Computed values

Q: What does r2SCAN+rVV10 give for Ca(SH)Br in P6$_{3}$mc, no. 186?
A: The net magnetic moment is 0.00 μB per formula unit.

Q: What does r²SCAN give for Co$_{8}$Ni in I4/mmm, no. 139?
A: The net magnetic moment is 15.61 μB per formula unit.

Q: What does r2SCAN+rVV10 give for Be$_{2}$MnN$_{2}$ in I4/mmm, no. 139?
A: The net magnetic moment is 0.00 μB per formula unit.

Q: What does rMS-RPBEl give for MoRuIrO$_{6}$ in P-3m1, no. 164 (remark: doubtful: the run may have ended in a false, metastable or unconverged electronic or spin state)?
A: The net magnetic moment is 0.00 μB per formula unit.

Q: What does r²SCAN give for EuGd2BeO5 in P21/c?
A: The net magnetic moment is 7.00 μB per formula unit.

Q: What does r²SCAN give for Mn2Ga3 in I4/mmm?
A: The net magnetic moment is 0.00 μB per formula unit.

Q: What does r2SCAN+rVV10 give for NpBrClF in R3m, no. 160?
A: The net magnetic moment is 4.0 μB per formula unit.

Q: What does r²SCAN give for Ce$_{2}$Pd$_{9}$Sb$_{3}$ in Cmcm, no. 63?
A: The net magnetic moment is 0.01 μB per formula unit.

Task: estimate the r2SCAN+rVV10 result for Zr$_{2}$BS MAX phase.
Answer: net magnetic moment 0.00 μB per formula unit

Q: What does r²SCAN give for ZrTiC$_{2}$ in R-3m, no. 166?
A: The net magnetic moment is 0.00 μB per formula unit.

Task: estimate the r²SCAN result for TiFe$_{5}$ in Cmmm, no. 65.
Answer: net magnetic moment 10.45 μB per formula unit

Q: What does r²SCAN give for PdAg3 in Pm-3m?
A: The net magnetic moment is 0.00 μB per formula unit.

Task: estimate the rev-vdW-DF2 result for Sr$_{2}$CuO$_{2}$Cl$_{2}$ in I4/mmm, no. 139.
Answer: net magnetic moment 0.00 μB per formula unit

Q: What does GGA-PBEsol give for LaBiRu$_{2}$O$_{6}$ in R32, no. 155 (remark: another spin order may be lower)?
A: The net magnetic moment is 1.97 μB per formula unit.

Task: estimate the LAK result for CePt in Cmcm, no. 63.
Answer: net magnetic moment 1.43 μB per formula unit

Task: estimate the r²SCAN result for AcPt2Si in Cmcm.
Answer: net magnetic moment 0.00 μB per formula unit